At the r²SCAN level, MgCu4Zn (F-43m, #216) shows an EFG tensor eigenvalue V_zz for Mg of 0.00 ×10²¹ V/m², an EFG tensor eigenvalue V_zz for Cu of -6.88 ×10²¹ V/m², a η_Q(Cu) of 0.00, an unsigned quadrupole coupling constant (QCC) of Cu of 36.6 MHz, a highest-frequency Cu NQR line of 18.3 MHz and an EFG tensor eigenvalue V_zz for Zn of 0.00 ×10²¹ V/m². At the r²SCAN+rVV10 level, I-42d CuGaSe2(101) on I-42d ZnGeP2(101), fit 2 (remark: this method missed its lab check) shows a ΔE_v (CuGaSe2 relative to ZnGeP2) of -0.03 eV and a ΔE_c (CuGaSe2 relative to ZnGeP2) of -0.86 eV. At the r²SCAN level, Ba3Al2Ge4 (C2/m) shows an E_f of -0.6 eV atom⁻¹. According to r²SCAN, Ba3Al(BO3)3 (R-3, #148) (T = 600 K) has a phonon thermal conductivity in the a direction inside one 100 nm grain of 1.3 W/mK, an intragrain lattice thermal conductivity along b for a grain size of 100 nm of 1.3 W/mK and a lattice contribution to the thermal conductivity along c within one grain of size 100 nm of 1.9 W/mK.